Computed values

NaFeF4 (I41/a) by r²SCAN+U -> formation energy -2.73 eV/atom
orthorhombic NaCaTa2O6 (No. 38) by r²SCAN+rVV10 -> formation energy -2.99 eV/atom
trigonal Ga2HfS4Cl2 (No. 164) by r²SCAN+rVV10 -> formation energy -1.32 eV/atom
orthorhombic Zr6OsPb2 (No. 63) by DFT (r2SCAN) -> formation energy -0.29 eV/atom
tetragonal BaTaMoP2 (No. 119) by DFT (r2SCAN) -> formation energy -0.89 eV/atom
ScTiAsSe2 (R3m) by PBE+D3 -> formation energy -1.21 eV/atom
Lu3Pt2 (R-3) by DFT (r2SCAN) -> formation energy -1.17 eV/atom
ScRh3Si7 (R-3c) by DFT (r2SCAN) -> formation energy -0.66 eV/atom
monoclinic ordered Sn0.25Ge0.75Te (No. 12) by PET-MAD-S 1.6 (machine-learned potential) -> formation energy -0.07 eV/atom
orthorhombic Ni4GaGe (No. 26) by DFT (r2SCAN) -> formation energy -0.30 eV/atom
monoclinic Rb2OsO4 (No. 12) by DFT (r2SCAN) -> formation energy -1.44 eV/atom
tetragonal ZrTaSi2 (No. 123) by PW91 -> formation energy -0.36 eV/atom